Calculated properties

PET-OMat-S (machine-learned potential) gives Cl₃CoCuI (space group P1) (remark: without LO-TO splitting) an ω_max(Γ) of 315 1/cm.
r²SCAN gives Mg₂IrCu intermetallic (space group P4/mmm) a closest Mg–Cu contact distance of 2.68 Å and a closest Mg–Ir contact distance of 2.68 Å.
r²SCAN gives gamma′-Ni₃Ti a crystal density of 8.16 g/cm3, an E_hull (compound itself excluded from the hull) of 17 meV atom⁻¹, a cohesive energy per atom of 5.11 eV atom⁻¹ and a Fermi-level density of states of 0.18 per eV per atom.
PET-OMat-S (machine-learned potential) gives ScPtNiGa (space group P63mc) a Hill shear modulus of 44.41 GPa, a Young's modulus (Voigt–Reuss–Hill average) of 119.3 GPa, a second-order elastic constant C11 of 196.2 GPa, a second-order elastic constant C12 of 104.2 GPa, a second-order elastic constant C13 of 88.61 GPa and a second-order elastic constant C33 of 184.9 GPa.
GGA-PBEsol gives the (10-10) surface of UPtAl (space group P-62m) (11.9 Å film) an electronic density of states near the Fermi level (within about 0.2 eV) of 2.054 states/eV per atom, a spin polarization P close to the Fermi level of 66.24 % and a largest atomic spin magnetic moment of 2.201 Bohr magnetons.
r²SCAN+U predicts that ZnMn₃O₆ (zinc manganese oxide) (space group P2₁/c) has an electron mass parallel to the a-axis of 2.8 m_0, an out-of-plane (⊥ ab) electron effective mass m* of 4.2 m_0 and an electron effective mass along the b axis of 5.1 m_0.
r²SCAN+SOC gives Ba₂IO₄P (space group P2₁/c) a r²SCAN energy gap with spin-orbit interaction of 4.78 eV.
RPBE predicts that the kagome CoSn (0001) surface has a ΔE_O (RPBE) of -0.88 eV, a ΔE_C (RPBE) of 0.92 eV and a ΔE_C* − ΔE_O* (RPBE) of 1.807 eV.
r²SCAN+U gives CaCuIrO₅ (calcium copper iridium oxide) (space group P-1) an average Bader charge of Ca of 1.63 e, an average Bader charge of Cu of 1.21 e, an average Bader charge of Ir of 2.26 e and an average Bader charge of O of -1.02 e.
r²SCAN+rVV10 predicts that BaFTe (space group C2/m) has an elastic stiffness C11 of 72.7 GPa, an elastic stiffness C12 of 22.7 GPa, an elastic stiffness C13 of 32.1 GPa, an elastic stiffness C22 of 85.6 GPa, an elastic stiffness C23 of 29.7 GPa and an elastic stiffness C33 of 43.6 GPa.
r²SCAN predicts that SrTi₂O₅ (strontium titanium oxide) (space group Pmmn) has a bulk modulus of 64 GPa.
r²SCAN gives GeLa₂S₅ (space group P2₁/c) a total (electronic + ionic) dielectric constant of 16.